Q: What does r2SCAN+U give for cubic CsVF₃?
A: The E_form is -3.04 eV atom⁻¹.

Q: What does r²SCAN give for RbNpTaO6 [Imma]?
A: The modulus of the Np atomic spin moment with SO coupling is 0.94 μB.

Task: estimate the r²SCAN result for SrPd₂Al₂ [No. 129].
Answer: atomic volume 20.0 A^3/atom

Q: What does r²SCAN give for Ti₇TcO₈(SO₄)₈ [No. 1]?
A: The E_form is -2.12 eV atom⁻¹.

Task: estimate the r2SCAN with HSE06 band edges result for Al on Zr's site in NaCuZrS3 [Cmcm].
Answer: charge-state transition level (0/1-) referenced to the VBM 0.01 eV and charge-state transition level (0/1-) under the CBM 1.40 eV

Task: estimate the r2SCAN+rVV10 with HSE06 band edges result for arsenic-site oxygen (O_As) in In₄As₃P [No. 25] (Wyckoff position 2g (0, 0.25, 0.75), chemical potential limit giving the lowest defect formation energy).
Answer: E_form (E_F at midgap) 1.52 eV

Q: What does r2SCAN+rVV10 give for amorphous C82H18 at 2.378 g/cm³ (remark: a learned potential made the glass)?
A: The isochoric specific heat capacity from harmonic phonons at 100 K is 0.114 kJ/(kg K), the isochoric specific heat capacity from harmonic phonons at 150 K is 0.258 kJ/(kg K), the isochoric specific heat capacity from harmonic phonons at 200 K is 0.429 kJ/(kg K), the isochoric specific heat capacity from harmonic phonons at 250 K is 0.609 kJ/(kg K), the isochoric specific heat capacity from harmonic phonons at 300 K is 0.787 kJ/(kg K) and the isochoric specific heat capacity from harmonic phonons at 400 K is 1.11 kJ/(kg K).

Q: What does r²SCAN give for ZrNbGe [No. 129]?
A: The reflectance (λ = 450 nm) is 53 %, the reflectance (λ = 550 nm) is 50 %, the reflectance (λ = 633 nm) is 50 % and the reflectance (λ = 650 nm) is 51 %.